With r2SCAN+U, we obtain for Mn1 Nb1 O3 [P-1] a vibrational entropy (50 K) of 4.5 J/(mol K), a vibrational entropy (100 K) of 21.5 J/(mol K), a vibrational entropy (200 K) of 62.0 J/(mol K), a vibrational entropy (298 K) of 97.0 J/(mol K), a vibrational entropy (600 K) of 173.0 J/(mol K) and a vibrational entropy (1000 K) of 234.5 J/(mol K).
With r2SCAN+rVV10, we obtain for Ag2 Hg2 I3 [C2/m] an energy above hull of 106 meV/atom, a cohesive energy of 1.88 eV/atom, a states at Fermi level of 0.12 per eV per atom, an unenhanced Sommerfeld coefficient of 1.96 mJ/(mol K²), a density of 6.72 g/cm³ and a formation energy with spin-orbit coupling of -0.122 eV/atom.
Calculations on Br3 Cl1 Cu1 Rb2 [Immm] with r2SCAN+rVV10 yield an energy above hull of 21 meV/atom, a cohesive energy of 3.06 eV/atom, a states at Fermi level of 0.18 per eV per atom, an unenhanced Sommerfeld coefficient of 3.01 mJ/(mol K²) and a density of 4.05 g/cm³.
With r2SCAN+rVV10, we obtain for glassy Ta2O5-Nb2O5-La2O3 (35 mol% Nb2O5 and 15 mol% La2O3, balance Ta2O5) (remark: a learned potential made the glass) a vibrational entropy at 300 K of 2.50 k_B per atom and a zero-point energy of 69.6 meV/atom.
Calculations on Si2 Ti1 Zr2 [P4/mbm] with PBEsol+DMFT yield an electronic heat capacity coefficient γ of 14.505 mJ/(mol K²).
Calculations on Ag1 Ga2 Zn5 [I4/mmm] with DFT-r2SCAN yield an energy above hull of 99 meV/atom, a cohesive energy of 1.91 eV/atom, a states at Fermi level of 0.28 per eV per atom, an unenhanced Sommerfeld coefficient of 5.28 mJ/(mol K²) and a density of 7.55 g/cm³.
With DFT-r2SCAN, we obtain for Mg1 O7 P2 Sr1 [P2_1/c] an isochoric heat capacity (50 K) of 29 J/(mol K), an isochoric heat capacity (100 K) of 75 J/(mol K), an isochoric heat capacity (200 K) of 140 J/(mol K), an isochoric heat capacity (298 K) of 179 J/(mol K), an isochoric heat capacity (600 K) of 236 J/(mol K) and an isochoric heat capacity (1000 K) of 258 J/(mol K).
With DFT-r2SCAN, we obtain for Au5 Ba2 Zn5 [Pmmm] an energy above hull of 96 meV/atom, a cohesive energy of 2.82 eV/atom, a states at Fermi level of 0.40 per eV per atom, an unenhanced Sommerfeld coefficient of 11.3 mJ/(mol K²), a density of 10.41 g/cm³ and a formation energy with spin-orbit coupling of -0.445 eV/atom.